Q: What does r2SCAN+rVV10 give for Mg<sub>3</sub>CdS<sub>4</sub> (P-43m)?
A: The total spin moment per formula unit is 0.00 μB.

Q: What does DFT-r2SCAN give for Li<sub>2</sub>SiS<sub>3</sub> (Imm2)?
A: The total spin moment is 0.00 μB/formula unit.

Task: estimate the DFT (LDA) result for TiCl<sub>3</sub> (C2/c) (remark: doubtful: the smearing may have much effect on the result; other calculations of this phase find no net moment).
Answer: magnetic moment per formula unit 0.97 μB

Task: estimate the r2SCAN+rVV10 result for ZrNiGa (P-62m).
Answer: total magnetic moment 0.00 μB per formula unit

Task: estimate the DFT-r2SCAN result for Sc<sub>3</sub>FeAl<sub>3</sub>Ge<sub>2</sub> (P-62m).
Answer: net magnetic moment per f.u. 0.00 μB

Q: What does DFT-r2SCAN give for Nb<sub>2</sub>O<sub>5</sub> (I-4m2)?
A: The net magnetic moment per f.u. is 0.00 μB.

Q: What does r2SCAN+rVV10 give for Sb<sub>2</sub>SiS<sub>6</sub> (Pnn2)?
A: The total spin moment is 0.00 μB per formula unit.

Task: estimate the DFT-PBE result for AgSnF8 (C2/m).
Answer: magnetic moment 0.00 μB/formula unit

Q: What does DFT-PBEsol give for Zr<sub>3</sub>V (Fm-3m) (remark: another spin order may be lower)?
A: The net magnetic moment is 1.86 μB/formula unit.

Task: estimate the revPBE result for MnMoGa<sub>2</sub> (P2<sub>1</sub>/m) (remark: another spin order may be lower).
Answer: net moment 2.47 μB/formula unit

Task: estimate the PBEsol+SOC result for UFe4Si4 (I4/m) (remark: not the ground state; doubtful).
Answer: magnetic moment 1.26 μB/formula unit

Q: What does DFT-HSE06 give for CoCrAs<sub>2</sub> (Pmn2<sub>1</sub>)?
A: The total spin moment is 3.38 μB per formula unit.

Task: estimate the DFT-r2SCAN result for Cu<sub>2</sub>SnTe<sub>3</sub> (Imm2).
Answer: total magnetic moment 0.00 μB per formula unit

Q: What does r2SCANh give for RhVO4 (P21)?
A: The net magnetic moment is 0.00 μB per formula unit.

Task: estimate the r2SCAN+rVV10 result for AgCuIn<sub>2</sub>Te<sub>4</sub> (I-42m).
Answer: total spin moment per formula unit 0.00 μB

Task: estimate the r2SCAN+U+rVV10 result for Ti<sub>2</sub>O<sub>3</sub>(NO<sub>3</sub>)<sub>2</sub> (P-1).
Answer: magnetic moment 0.00 μB/formula unit